Calculated properties

Within r²SCAN, Ti substituting for Co at the sevenfold-coordinated CoSi2(001)/Si(001) interface (1.69 x 10^14 cm^-2) (remark: another sort of site lies lower; a lone dopant may differ; an idealized interface; this method failed its lab check) is found to have a change in n-type Schottky barrier height (doped − undoped) of -0.15 eV.

Within r2SCAN+rVV10, P63mc ZnO(10-10) on P2/c ScTaO4(010) is found to have an interface separation energy of 1.88 J m-2, a minimum distance across the interface d_min of 1.98 angstrom and an interface dipole (ID) of 0.149 eV.

Co2AlSi2 [P-3m1, No. 164] (+3% biaxial strain parallel to (0001), zero out-of-plane strain) was studied in r²SCAN, where its lowest zone-center optical phonon frequency (negative if imaginary) equals 193.5 cm-1.

Within r²SCAN, cubic PbHfO3 [Pm-3m, No. 221] (remark: has imaginary modes) is found to have a most negative phonon frequency of -171 cm-1, a phonon cutoff frequency of 856 cm-1 and a zone-center wavenumber ν_LO of the highest longitudinal mode of 686 cm-1.

Within r²SCAN, CoNi4Ru [C2/m, No. 12] is found to have a Bader partial charge averaged over Co sites of 0.23 e, a Bader partial charge averaged over Ni sites of -0.03 e and a Bader partial charge averaged over Ru sites of -0.12 e.

Sc10Ge3As3 [P-62m] was studied in r²SCAN, where its net spin moment equals 0.0 μB/atom.

Within r2SCAN+rVV10, In(001) grown on Sr2Nb5O9(001) is found to have an interface separation energy of 0.890 J m-2, a minimum distance across the interface d_min of 3.30 angstrom and a Φ(In) − Φ(Sr2Nb5O9) of 2.31 eV.

Within r2SCAN+rVV10, CoGa2Se4 [P-3m1, No. 164] is found to have a shear modulus of 21.6 GPa, an E of 55.3 GPa, a Poisson's ratio of 0.28, a mass per unit volume of 5.52 g/cm3, a B of 37.9 GPa and a universal elastic anisotropy (A_U) of 2.5.

Within HSE06 + SOC, Ag2HgSiTeS3 [Cm] is found to have an intrinsic charge-carrier density (n_i, 600 K) of 8.2e+14 cm⁻³ and an intrinsic charge-carrier density (n_i, 900 K) of 5.6e+16 cm⁻³.

the a-Zr0.7Nb0.3O1.31N0.56/GaN insulator-semiconductor interface was studied in dielectric-dependent PBE0 (remark: a learned potential made the glass), where its computed dielectric film band gap (E_g) equals 3.419 eV.

Within PET-OMAD-S (machine-learned potential), MgHg7SSe7 [P3m1, No. 156] is found to have a lowest zone-center optical phonon frequency (negative if imaginary) of 11.84 cm-1.

Within r²SCAN, Zn3SSe2 [I-4m2] (+2.4% biaxial strain in the (001) plane) is found to have a computed energy band gap of 1.9 eV.